Simulation summary

Crystal; Space group; System; Functional; Result
LiNiCr4S8; F-43m; -; DFT-r2SCAN; "mass density 3.63 g/cm³; energy above the lowest-energy combination of other phases 17 meV/atom; cohesive energy of the solid 4.13 eV per atom"
CaFe2SiO6; C2; -; DFT-r2SCAN; "mass density 4.00 g/cm³; energy above the lowest-energy combination of other phases 23 meV/atom; cohesive energy of the solid 5.77 eV per atom"
SrPtSn; Pnma; -; r2SCAN+rVV10; "mass density 9.25 g/cm³; energy above the lowest-energy combination of other phases -43 meV/atom; cohesive energy of the solid 4.78 eV per atom; density of states at the Fermi energy 0.39 per eV per atom"
TaH2; Fm-3m; no spin; DFT-r2SCAN; "mass density 13.26 g/cm³; density of states at the Fermi energy 0.346 per eV per atom"
CuMnF6; P2/c; -; DFT-r2SCAN; "mass density 4.16 g/cm³; energy above the lowest-energy combination of other phases 18 meV/atom; cohesive energy of the solid 3.88 eV per atom"
Zr2NiGa3; P63/mmc; -; DFT-r2SCAN; "mass density 7.73 g/cm³; cohesive energy of the solid 4.70 eV per atom; density of states at the Fermi energy 0.536 per eV per atom"
Bi4MnS7; C2/m; -; DFT-r2SCAN; "mass density 6.21 g/cm³; energy above the lowest-energy combination of other phases 7 meV/atom; cohesive energy of the solid 3.29 eV per atom"
Rb3Mn2Br7; I4/mmm; -; r2SCAN+U+rVV10; "mass density 3.97 g/cm³; energy above the lowest-energy combination of other phases 10 meV/atom"